According to MACE-MPA-0 (machine-learned potential), Pd$_{2}$ZnZr$_{3}$ (P4mm, #99) has a unit cell volume of 112.9 Å³ and a number of atoms in the cell of 6. According to r²SCAN, Cs$_{2}$F$_{6}$LiW (Fm$\bar{3}$m, #225) has a volume of the unit cell (40 atoms) of 640.7 Å³. According to r2SCAN+rVV10, BiPbPt (F$\bar{4}$3m, #216) has a volume of the conventional unit cell (12 atoms) of 307.3 Å³. According to r²SCAN, As$_{2}$Ni$_{5}$O$_{12}$ (C2/m, #12) has a unit cell volume of 400.1 Å³ and a number of formula units Z of 2. At the r²SCAN level, CoInTiS3 (P21/m) shows a volume of the unit cell (12 atoms) of 246.0 Å³. At the r²SCAN level, Fe$_{2}$Pd$_{3}$ (I4/mmm, #139) shows a unit-cell volume of 139.6 Å³ and a number of formula units Z of 2. At the r2SCAN+U level, Mn$_{2}$NaO$_{4}$ (P2/m, #10) shows a cell volume (Z = 1) of 85.61 Å³ and a volume per atom of 12.23 Å³. According to MS2, GeSi$_{3}$ (Cmcm, #63) has a unit-cell volume of 330.9 Å³ and a number of formula units Z of 4. According to r2SCAN+D3(BJ)-ATM, MgPd$_{2}$Sc$_{3}$ (P4/mmm, #123) has a conventional cell volume (6 atoms) of 115.4 Å³. At the r²SCAN level, Ho$_{2}$MnOs$_{3}$ (R$\bar{3}$m, #166) shows a cell volume V (hexagonal axes) of 318.1 Å³, a number of atoms in the cell of 18 and a volume per atom of 17.67 Å³. According to r²SCAN, Al$_{3}$CuGe$_{2}$La$_{3}$ (P$\bar{6}$2m, #189) has a volume of the unit cell of 203.8 Å³ and a number of atoms in the cell of 9. According to revPBE0, LiSbSe$_{2}$ (R$\bar{3}$m, #166) has a unit cell volume (hexagonal axes) of 279.6 Å³, a number of formula units Z of 3 and a volume per atom of 23.30 Å³. At the GGA-PBEsol level, ClFH$_{8}$P$_{2}$ (F$\bar{4}$3m, #216) shows a volume of the unit cell of 503.3 Å³, a number of atoms in the cell of 48 and a volume per atom of 10.49 Å³. At the r2SCAN+rVV10 level, AsSbSe$_{3}$ (P2$_{1}$/c, #14) shows a unit cell volume of 552.2 Å³, a number of atoms in the cell of 20 and a volume per atom of 27.61 Å³. At the PET-OMAD-S+D3(BJ) (machine-learned potential) level, Ga$_{3}$InTe$_{4}$ (P3m1, #156) shows a unit cell volume of 231.9 Å³ and a number of atoms in the cell of 8. According to r²SCAN, F$_{2}$OTi (C2/m, #12) has a volume of the unit cell (16 atoms) of 182.4 Å³ and a volume per atom of 11.40 Å³. At the r²SCAN level, YAl2BN4 (P2/m) shows a volume of the unit cell (8 atoms) of 77.37 Å³. At the GGA-PBEsol level, PdRu$_{5}$Zr$_{6}$ (Immm, #71) shows a unit cell volume of 409.5 Å³ and a number of atoms in the cell of 24. According to MACE-MPA-0 (machine-learned potential), FeGe$_{2}$IrSr (I$\bar{4}$m2, #119) has a cell volume V (Z = 2) of 191.0 Å³ and a volume per atom of 19.10 Å³. At the GGA-PBE level, Hf2GeSiO8 (I-4) shows a conventional cell volume (24 atoms) of 246.4 Å³. According to r2SCAN+rVV10, Ge$_{2}$MgO$_{5}$Zr (P3m1, #156) has a cell volume V (9 atoms) of 135.9 Å³. At the vdW-DF-cx level, ZrICl (P-6m2) shows a volume of the unit cell (Z = 2) of 153.4 Å³. At the GGA-PBEsol level, Cd$_{5}$S$_{8}$Zn$_{3}$ (Pm, #6) shows a volume of the unit cell of 361.1 Å³ and a number of formula units Z of 1. According to GGA-PBEsol, HgSeTe$_{4}$Zn$_{4}$ (R3m, #160) has a unit cell volume (hexagonal axes) of 840.5 Å³ and a number of formula units Z of 3. At the PBE+D3 level, rock-salt KCl (Fm-3m) shows a unit cell volume of 245.8 Å³, a number of formula units Z of 4 and a volume per atom of 30.73 Å³. According to HSE, CdS$_{4}$Zn$_{3}$ (P$\bar{4}$3m, #215) has a unit cell volume of 170.1 Å³ and a number of atoms in the cell of 8. According to GGA-PBEsol, GaIn$_{9}$PbSn (Pmm2, #25) has a unit cell volume of 306.6 Å³, a number of atoms in the cell of 12 and a volume per atom of 25.55 Å³. According to r²SCAN, CsZnGaS3 (C2221) has a unit cell volume of 676.8 Å³ and a number of atoms in the cell of 24. According to r²SCAN, Si$_{6}$Ti$_{5}$V$_{5}$ (Amm2, #38) has a volume of the conventional unit cell of 449.6 Å³ and a number of atoms in the cell of 32. According to PET-OMat-S (machine-learned potential), AgCaFeSi$_{2}$ (I$\bar{4}$m2, #119) (remark: not the ground state) has a volume of the unit cell of 175.2 Å³ and a number of atoms in the cell of 10. According to GGA-PBEsol, Zn2GaNO2 (Cmc21) has a volume of the unit cell of 280.2 Å³, a number of atoms in the cell of 24 and a volume per atom of 11.68 Å³. At the r²SCAN level, InSSeTa (P3m1, #156) shows a unit-cell volume of 89.60 Å³ and a number of formula units Z of 1.